Computed values

Task: estimate the r2SCAN+U+rVV10 result for C10H32CoN6O16S2 [P-1, triclinic].
Answer: effective density of states at the valence band edge at 300 K 6.3e+20 cm^-3, separation of the two highest valence bands in the VBM spin channel 0.23 eV and energy separation between the spin-up and spin-down valence-band maxima 0.58 eV

Task: estimate the r2SCAN+rVV10 result for CsZnCrTe3 [P21/m].
Answer: effective density of states at the valence band edge at 300 K 1.4e+19 cm^-3, separation of the two highest valence bands in the VBM spin channel 0.05 eV and energy separation between the spin-up and spin-down valence-band maxima 0.16 eV